formula; space group; case; theory; result
NaLiZn3O4; Cm; -; r²SCAN; "energy above hull 10 meV/atom; cohesive energy 3.72 eV/atom; density 4.71 g/cm³"
Dy3AgGeS7; P6_3; point defect Sb_Ge; r²SCAN with HSE06 band edges; emission width at 300 K (hole capture at charge 0) 0.40 eV